Calculated properties

Calculations on Ga2AlAs3 (I-4m2) with DFT-PBE yield a cell volume V (Z = 2) of 286.3 Å³. With DFT-r2SCAN, we obtain for orthorhombic HfZr$_{2}$RhAu$_{2}$Al$_{3}$ (#38) a cell volume V of 323.1 Å³ and a number of formula units Z of 2.